Computed values

## NaInS$_{2}$ (space group I-42d, tetragonal)
perturbation theory (r2SCAN) results
electronic permittivity, as AMSET was given it: 4.3